DFT results

Calculations on mobile electrons in CdF$_6$Sn [R-3] with r2SCAN with spin–orbit coupling yield a thermopower at 900 K for a doping level of 1e+18 cm⁻³ of -555 μV K⁻¹, a thermopower at 900 K for a doping level of 1e+19 cm⁻³ of -358 μV K⁻¹ and a thermopower at 900 K for a doping level of 1e+20 cm⁻³ of -172 μV K⁻¹.
Calculations on holes in Ca3Ta4O12F2 [R-3m] with HSE06 with spin–orbit coupling yield a thermopower at 900 K for a doping level of 1e+18 cm⁻³ of 819 μV K⁻¹, a thermopower at 900 K for a doping level of 1e+19 cm⁻³ of 620 μV K⁻¹, a thermopower at 900 K for a doping level of 1e+20 cm⁻³ of 422 μV K⁻¹ and a thermopower at 900 K for a doping level of 1e+21 cm⁻³ of 222 μV K⁻¹.
With HSE06 with spin–orbit coupling, we obtain for holes in Mg2C3 [C2/m] a thermopower at 900 K for a doping level of 1e+18 cm⁻³ of 788 μV K⁻¹, a thermopower at 900 K for a doping level of 1e+19 cm⁻³ of 590 μV K⁻¹, a thermopower at 900 K for a doping level of 1e+20 cm⁻³ of 394 μV K⁻¹ and a thermopower at 900 K for a doping level of 1e+21 cm⁻³ of 217 μV K⁻¹.
Calculations on mobile electrons in BaNNbO$_2$ [P4mm] with HSE06 with spin–orbit coupling yield a thermopower at 900 K for a doping level of 1e+18 cm⁻³ of -639 μV K⁻¹, a thermopower at 900 K for a doping level of 1e+19 cm⁻³ of -442 μV K⁻¹, a thermopower at 900 K for a doping level of 1e+20 cm⁻³ of -247 μV K⁻¹ and a thermopower at 900 K for a doping level of 1e+21 cm⁻³ of -73 μV K⁻¹.